DFT results

La2Bi (space group I4/mmm); r2SCAN meta-GGA; magnetic moment: 1.01 μB per formula unit
monoclinic Na2Zn3O4 (space group C2/m); r2SCAN meta-GGA; magnetic moment per formula unit: 0.00 μB
tetragonal NbAg2Cu (space group P4/mmm); DFT (PBEsol) (remark: another spin order may be lower); net moment per formula unit: 1.22 μB
monoclinic Sr2MnO3 (space group C2/c); r2SCAN meta-GGA (remark: not the ground state); total spin moment per formula unit: 5.00 μB
orthorhombic Mn4CrS5 (space group Cmc21); r2SCAN meta-GGA; total magnetic moment per formula unit: 1.0 μB
tetragonal Rb4VTe4 (space group P42/nmc); r2SCAN+rVV10; total magnetic moment: 1.00 μB/formula unit
monoclinic Ba4PdAu (space group C2/c); r2SCAN+rVV10; net magnetic moment per f.u.: 0.39 μB
NbCo4Ag (space group F-43m); DFT-LDA; net magnetic moment: 2.81 μB/formula unit
orthorhombic Rh2Si (space group Pnma); DFT (PBE); total magnetic moment per formula unit: 0.00 μB
tetragonal CrFe2Rh (space group I4/mmm); r2SCAN meta-GGA; magnetic moment per formula unit: 2.82 μB
CuAu-I-type MnPd; DFT-LDA; total spin moment per formula unit: 0.00 μB
orthorhombic ZrFeSi (space group Pnma); DFT (PBE); magnetic moment: 0.00 μB/formula unit